Computed values

According to PET-OMAD-S (machine-learned potential), wurtzite ZnS in P63mc (at 10 GPa) has an entropy at 298.15 K of 55.84 J/(mol K). In the lab, ZnS (phase not stated) at ambient pressure shows a standard entropy of 58 J/(mol K) (298 K). At the DFT-PBEsol level, trigonal ordered InP0.5Sb0.5 in #156 shows an entropy at 298.15 K of 77.66 J/(mol K). According to PET-OMAD-S (machine-learned potential), wurtzite cadmium selenide (CdSe) has an entropy at 298.15 K of 87.02 J/(mol K). In the lab, it shows a standard entropy of 86.76 J/(mol K) (α, 298.15 K, low-temperature calorimetry). At the DFT-PBEsol level, wurtzite boron arsenide (BAs) shows an entropy at 298.15 K of 31.74 J/(mol K). As measured, BAs (F-43m) has a standard entropy of 31.5 J/(mol K) (298 K). According to DFT-PBEsol, K3Sb in P63/mmc has an entropy at 298.15 K of 204.04 J/(mol K). At the PET-OMAD-S (machine-learned potential) level, trigonal Al2 As3 B1 in #156 shows an entropy at 298.15 K of 151.86 J/(mol K). At the PET-OMAD-S (machine-learned potential) level, trigonal Al1 N2 Y1 in #156 shows an entropy at 298.15 K of 73.16 J/(mol K). According to DFT-PBEsol, 3R-silver gallium oxide (AgGaO2) has an entropy at 298.15 K of 88.28 J/(mol K). At the PET-OMAD-S (machine-learned potential) level, rhombohedral aluminium carbide (Al4C3) in #166 shows an entropy at 298.15 K of 91.70 J/(mol K). In experiments on Al4C3 (R-3m), the standard entropy is 89 J/(mol K) (298 K). According to DFT-PBEsol, AlB2-type zirconium diboride (ZrB2) (at 10 gigapascals) has an entropy at 298.15 K of 33.00 J/(mol K). In experiments on ZrB2 (C32, P6/mmm) at ambient pressure, the standard entropy is 35.84 J/(mol K). At the DFT-PBEsol level, trigonal C2 K2 Pt1 in #164 shows an entropy at 298.15 K of 165.70 J/(mol K). According to DFT-PBEsol, WMo3 in P4/mmm has an entropy at 298.15 K of 118.72 J/(mol K).